First-principles data

When Al6 Cu5 Rh1 (Cmmm, no. 65) is calculated with PET-OMat-S (machine-learned potential), the unit cell volume is 319.0 Å³, the number of atoms in the cell is 24 and the volume per atom is 13.29 Å³.

When strontium gallium tantalate (I4/m, no. 87) is calculated with r²SCAN, the volume of the conventional unit cell (Z = 2) is 245.6 Å³.

When Hg2SnSe2 (R-3m) is calculated with r2SCAN+rVV10, the unit cell volume (hexagonal axes, 15 atoms) is 373.6 Å³ and the volume per atom is 24.91 Å³.

When HfTi3B8 (P6/mmm) is calculated with PET-OMAD-S (machine-learned potential), the cell volume is 105.1 Å³ and the number of atoms in the cell is 12.

We ran r²SCAN on Fe1 Ni2 Pt3 (Cmmm, no. 65) and found that its conventional cell volume is 160.6 Å³, its number of atoms in the cell is 12 and its volume per atom is 13.38 Å³.

We ran r²SCAN on Ba4 Mg1 Si4 Sr3 (Pm, no. 6) and found that its cell volume (Z = 1) is 409.4 Å³.

When Co1 Ge1 Ni1 (P63/mmc, no. 194) is calculated with r²SCAN, the volume of the conventional unit cell is 69.66 Å³ and the number of formula units Z is 2.

When La1 Pt1 Si1 (I41md, no. 109) is calculated with r²SCAN, the unit cell volume (12 atoms) is 266.6 Å³.